[r2SCAN] ordered LaGe0.25Si0.75 (Pmm2, orthorhombic): conventional cell volume (8 atoms) = 209.6 Å³
[PBEsol] LiZn3SbO6 (R-3c, rhombohedral): unit cell volume (hexagonal axes) = 766.8 Å³, number of atoms in the cell = 66, volume per atom = 11.62 Å³
[r2SCAN] L12 TiNi3 (Pm-3m, cubic): volume of the conventional unit cell (4 atoms) = 45.57 Å³
[r2SCAN] palladium sulfide Pd3S (Cmcm, orthorhombic): unit-cell volume (16 atoms) = 252.5 Å³
[r2SCAN] TlGe23Si11O68(AsO4) (P1): cell volume = 1626 Å³, number of formula units Z = 1
[r2SCAN] BaAl2Sb2O7 (R32, rhombohedral): conventional cell volume (hexagonal axes, 36 atoms) = 620.3 Å³
[r²SCAN+D3(BJ)] Lu4C2TeSe (R3m, rhombohedral): volume of the unit cell (hexagonal axes, 48 atoms) = 1192 Å³
[r2SCAN] Ba3Sr3AsP2Br3 (Cm, monoclinic): cell volume V (Z = 2) = 844.0 Å³, volume per atom = 35.17 Å³
[LDA] Ge2SbGaTe5 (P3m1, trigonal): unit cell volume = 242.5 Å³, number of atoms in the cell = 9, volume per atom = 26.95 Å³
[PBEsol] LaCuOSe (lanthanum copper oxyselenide) (P4/nmm, tetragonal): volume of the unit cell (Z = 2) = 139.4 Å³
[HSE06] Ti2ZnAl intermetallic (P4/mmm, tetragonal): cell volume V = 62.78 Å³, number of atoms in the cell = 4
[r2SCAN] Cs2ZnOs(CN)6 (Fm-3m): conventional cell volume (64 atoms) = 1196 Å³
[r2SCAN] Pd7Cu2Zn2 intermetallic (C2/m, monoclinic): volume of the unit cell = 312.2 Å³, number of formula units Z = 2
[r²SCAN+D3(BJ)-ATM] Mo3CAs (Cmcm, orthorhombic): unit-cell volume (20 atoms) = 270.4 Å³
[MACE-MPA-0 (machine-learned potential)] zirconium aluminum carbide Zr5Al2C3 (R-3m, rhombohedral): unit cell volume (hexagonal axes, Z = 3) = 494.5 Å³
[PET-OMat-S+D3(BJ) (machine-learned potential)] BiSeCl (bismuth selenochloride) (P3m1, trigonal): cell volume V (3 atoms) = 88.62 Å³
[SevenNet-l3i5 (machine-learned potential)] LiCdH2 (P4/mmm): cell volume = 44.50 Å³, number of atoms in the cell = 4
[PET-MAD-S 1.6 (machine-learned potential)] YInSTe (R3m): volume of the conventional unit cell (hexagonal axes, Z = 3) = 362.8 Å³, volume per atom = 30.23 Å³
[r2SCAN] Zr3VPd4Pb4 intermetallic (P-43m, cubic): volume of the conventional unit cell = 262.8 Å³, number of formula units Z = 1, volume per atom = 21.90 Å³
[rev-vdW-DF2] titanium zirconium carbide TiZrC2 (R-3m, rhombohedral): volume of the conventional unit cell (hexagonal axes) = 275.7 Å³, number of formula units Z = 6
[PBEsol] Ni2Al3 intermetallic (I4/mmm, tetragonal): volume of the unit cell (Z = 2) = 124.8 Å³, volume per atom = 12.48 Å³
[PET-OMat-S+D3(BJ) (machine-learned potential)] Sr3SeO6 (R-3, rhombohedral): conventional cell volume (hexagonal axes) = 420.3 Å³, number of atoms in the cell = 30
[MACE-MPA-0 (machine-learned potential)] IrCo2Ni intermetallic (P4/mmm, tetragonal): unit-cell volume = 48.31 Å³, number of atoms in the cell = 4, volume per atom = 12.08 Å³
[r²SCAN+rVV10] MgCdGe2As4 (I-4, tetragonal): unit cell volume = 394.4 Å³, number of formula units Z = 2
[r²SCANh] Ca23TiW7PoO48 (P-1): unit cell volume = 1023 Å³, number of formula units Z = 1
[r²SCAN+U] zinc vanadium fluoride ZnVF4 (Cmmm, orthorhombic): unit cell volume = 144.2 Å³, number of formula units Z = 2
[PBEsol] IrNi12Ga3 intermetallic (P4/mmm, tetragonal): volume of the conventional unit cell (16 atoms) = 178.4 Å³
[PBEsol] MgY2Ni4Sn3 intermetallic (P-4m2, tetragonal): unit-cell volume (Z = 1) = 184.7 Å³
[r2SCAN] RhPt2Zn3 (P4/mmm): unit-cell volume = 82.76 Å³, number of atoms in the cell = 6
[r2SCAN] Hf2CrPd9 intermetallic (P4/mmm, tetragonal): unit-cell volume (12 atoms) = 186.0 Å³
[PET-OMAD-S (machine-learned potential)] Li2CO3 (lithium carbonate) (C2/m, monoclinic): cell volume (Z = 4) = 214.9 Å³, volume per atom = 8.954 Å³
[r2SCAN] Mg2CdHg2Te5 (C2): cell volume = 694.8 Å³, number of formula units Z = 2